Computed values

Task: estimate the r²SCAN result for PbLi₂SiSeS₃ [No. 8].
Answer: NN Si–S separation 2.13 angstrom, NN Si–Se separation 2.28 angstrom, NN Li–S separation 2.44 angstrom and NN Pb–S separation 2.99 angstrom

Task: estimate the r²SCAN+rVV10 result for Cu₂RbBrCl₂ [No. 11].
Answer: NN Cu–Cl separation 2.31 angstrom, NN Cu–Br separation 2.51 angstrom and NN Rb–Cl separation 3.27 angstrom

Q: What does r²SCAN+rVV10 give for C₁₂H₁₄I₂N₂Zn [No. 15]?
A: The NN N–H separation is 1.02 angstrom, the NN H–C separation is 1.08 angstrom, the NN C–C separation is 1.39 angstrom, the NN N–Zn separation is 2.06 angstrom and the NN Zn–I separation is 2.59 angstrom.

Task: estimate the r²SCAN result for ZnRh₂La₂ [No. 127].
Answer: NN La–Rh separation 2.82 angstrom and NN Rh–Zn separation 2.87 angstrom

Task: estimate the r²SCAN+U+rVV10 result for CrCdCs₂Br₆ [No. 139].
Answer: NN Cr–Br separation 2.55 angstrom, NN Cd–Br separation 2.63 angstrom and NN Cs–Br separation 3.82 angstrom

Q: What does r²SCAN give for marcasite-type OsP₂?
A: The NN P–P separation is 2.24 angstrom and the NN Os–P separation is 2.36 angstrom.

Task: estimate the r²SCAN+U+rVV10 result for Fe₂NaFrCl₈ [No. 12].
Answer: NN Fe–Cl separation 2.19 angstrom, NN Na–Cl separation 2.72 angstrom and NN Fr–Cl separation 3.52 angstrom

Q: What does r²SCAN give for AlBa₃N₃ [No. 14]?
A: The NN Al–N separation is 1.93 angstrom and the NN Ba–N separation is 2.59 angstrom.

Task: estimate the r²SCAN+U result for SnCrYO₆ [No. 9].
Answer: NN Cr–O separation 1.81 angstrom, NN Sn–O separation 2.02 angstrom and NN Y–O separation 2.22 angstrom

Q: What does r²SCAN+rVV10 give for Sc₂Sr₂Sb₂S [No. 139]?
A: The NN Sc–S separation is 2.43 angstrom, the NN Sr–S separation is 2.92 angstrom and the NN Sc–Sb separation is 3.20 angstrom.

Task: estimate the r²SCAN result for Pd₄YSr₂Ge₃ [No. 115].
Answer: NN Pd–Ge separation 2.50 angstrom, NN Y–Pd separation 2.80 angstrom and NN Sr–Ge separation 3.33 angstrom

Q: What does r²SCAN give for ZnTi(BO3)2 [P21/c]?
A: The NN B–O separation is 1.36 angstrom, the NN Ti–O separation is 1.95 angstrom and the NN Zn–O separation is 2.07 angstrom.